{"formula": "rhombohedral Au3SbS3", "sg": "R3c", "case": "at 300 K", "xc": "r2SCAN", "median mean free path of heat-carrying phonons [nm]": 18, "median vg of heat-carrying phonons [km s⁻¹]": 1.1, "median phonon scattering time for heat-carrying modes [ps]": 16}
{"formula": "monoclinic Ga2Ca3N4", "sg": "C2/c", "case": "at 300 K", "xc": "r2SCAN", "median mean free path of heat-carrying phonons [nm]": 41, "median vg of heat-carrying phonons [km s⁻¹]": 4.1, "median phonon scattering time for heat-carrying modes [ps]": 8.4}
{"formula": "tetragonal ZnLa2BaS5", "sg": "I4/mcm", "case": "at 600 K", "xc": "r2SCAN", "median mean free path of heat-carrying phonons [nm]": 9.4, "median vg of heat-carrying phonons [km s⁻¹]": 2.4, "median phonon scattering time for heat-carrying modes [ps]": 3.1}
{"formula": "tetragonal Au2BaO4", "sg": "I41/a", "case": "at 600 K", "xc": "r2SCAN", "median mean free path of heat-carrying phonons [nm]": 37, "median vg of heat-carrying phonons [km s⁻¹]": 2.1, "median phonon scattering time for heat-carrying modes [ps]": 15}
{"formula": "tetragonal NbO5As", "sg": "P4/n", "case": "at 600 K", "xc": "r2SCAN", "median mean free path of heat-carrying phonons [nm]": 14, "median vg of heat-carrying phonons [km s⁻¹]": 3.1, "median phonon scattering time for heat-carrying modes [ps]": 4.5}
{"formula": "tetragonal BeAg2SiTe4", "sg": "I-4", "case": "at 300 K", "xc": "r²SCAN+rVV10", "median mean free path of heat-carrying phonons [nm]": 40, "median vg of heat-carrying phonons [km s⁻¹]": 1.6, "median phonon scattering time for heat-carrying modes [ps]": 20}
{"formula": "trigonal In2Bi2Te5", "sg": "P-3m1", "case": "at 300 K", "xc": "r²SCAN+rVV10", "median mean free path of heat-carrying phonons [nm]": 4.7, "median vg of heat-carrying phonons [km s⁻¹]": 1.0, "median phonon scattering time for heat-carrying modes [ps]": 4.1}
{"formula": "BaAu2S2", "sg": "I41/amd", "case": "at 300 K", "xc": "r²SCAN+rVV10", "median mean free path of heat-carrying phonons [nm]": 9.2, "median vg of heat-carrying phonons [km s⁻¹]": 1.1, "median phonon scattering time for heat-carrying modes [ps]": 8.7}
{"formula": "LiGaRh4O8", "sg": "F-43m", "case": "at 600 K", "xc": "r2SCAN", "median mean free path of heat-carrying phonons [nm]": 82, "median vg of heat-carrying phonons [km s⁻¹]": 3.2, "median phonon scattering time for heat-carrying modes [ps]": 21}
{"formula": "rhombohedral LuNaS2", "sg": "R-3m", "case": "at 600 K", "xc": "r2SCAN", "median mean free path of heat-carrying phonons [nm]": 8.8, "median vg of heat-carrying phonons [km s⁻¹]": 2.2, "median phonon scattering time for heat-carrying modes [ps]": 4.6}
{"formula": "hexagonal Y3WO9B", "sg": "P63", "case": "at 300 K", "xc": "r2SCAN", "median mean free path of heat-carrying phonons [nm]": 18, "median vg of heat-carrying phonons [km s⁻¹]": 3.0, "median phonon scattering time for heat-carrying modes [ps]": 5.3}
{"formula": "AgGe2AsSe6", "sg": "C2/c", "case": "at 300 K", "xc": "r²SCAN+rVV10", "median mean free path of heat-carrying phonons [nm]": 2.4, "median vg of heat-carrying phonons [km s⁻¹]": 1.2, "median phonon scattering time for heat-carrying modes [ps]": 2.0}